Calculated properties

YCuOSe in P4/nmm, temperature: 300, mass of: Cu, mass: 16.0 by Boltzmann equation in the hybrid HSE06, with Cu's mass set to 16 -> average lattice thermal conductivity at 300 K from the Boltzmann transport equation (HSE06, mass of one element changed) 3.98 W/(m K), κ_L along the highest-κ_L direction with one element's mass modified (BTE, HSE06, 300 K) 5.12 W/(m K), lowest directional κ_L at 300 K from the HSE06 phonon Boltzmann transport equation with one element's mass modified 1.71 W/(m K), ratio of maximum to minimum directional lattice thermal conductivity at 300 K from the Boltzmann transport equation with HSE06 and a modified atomic mass for one element 2.99, mean lattice thermal conductivity κ_l at 300 K from HSE06 Boltzmann transport, with all elements monoisotopic and one assigned a different mass 4.00 W/(m K), average fractional linewidth Γ/ω at T = 300 K from the HSE06 phonon BTE with a fictitious mass for one atomic species 4.57 %
MgMnO2 in R-3m, temperature: 300, grain: 20, mass of: Mn, mass: 24.3 by Boltzmann equation in the hybrid HSE06, with Mn's mass set to 24.3 (remark: without scattering by spins) -> average lattice thermal conductivity at 300 K from the Boltzmann transport equation (HSE06, mass of one element changed) 20.32 W/(m K), κ_L along the highest-κ_L direction with one element's mass modified (BTE, HSE06, 300 K) 20.76 W/(m K), lowest directional κ_L at 300 K from the HSE06 phonon Boltzmann transport equation with one element's mass modified 20.10 W/(m K), ratio of maximum to minimum directional lattice thermal conductivity at 300 K from the Boltzmann transport equation with HSE06 and a modified atomic mass for one element 1.03, mean lattice thermal conductivity κ_l at 300 K from HSE06 Boltzmann transport, with all elements monoisotopic and one assigned a different mass 20.79 W/(m K), a-axis lattice thermal conductivity at 300 K (BTE, HSE06, atomic mass of one element modified) 20.10 W/(m K)